First-principles data

Compound  Space group  Theory  Remark  Result
Cu3AgPt  R3m  GGA-PBE  -  unit cell volume (hexagonal axes) 210.0 Å³; number of atoms in the cell 15; volume per atom 14.00 Å³
NbTaCd2O7  Cm  r²SCAN  -  unit-cell volume (22 atoms) 341.8 Å³
HfHg3Cl6  P-1  HSE06+D3  -  cell volume (Z = 1) 262.4 Å³
CdNaPO4  I-4  MACE-MPA-0 (machine-learned potential)  -  cell volume 225.1 Å³; number of atoms in the cell 14
RhAl3  P-6m2  DFT-LDA  -  unit cell volume 59.46 Å³; number of formula units Z 1
Sn5RuU  P4/mmm  GAM  doubtful  volume of the conventional unit cell (7 atoms) 162.9 Å³
CdSbAs  R3m  PET-OMat-S (machine-learned potential)  -  unit cell volume (hexagonal axes) 239.0 Å³; number of formula units Z 3
InAlLa2Ca4O2  I4/mmm  GGA-PBEsol  -  cell volume 463.9 Å³; number of formula units Z 2
Mo4W3Nb  Pmmm  r²SCAN  -  cell volume V (Z = 1) 127.8 Å³
Cr4Sr2KP4  I4mm  r2SCAN+rVV10  -  unit-cell volume 495.2 Å³; number of formula units Z 2
Zn3Pd2Sr2  C2/m  MACE-MPA-0 (machine-learned potential)  -  unit cell volume 315.4 Å³; number of formula units Z 2
AmP  R-3m  GGA-PBEsol  not the ground state  unit cell volume (hexagonal axes, Z = 3) 133.2 Å³; volume per atom 22.20 Å³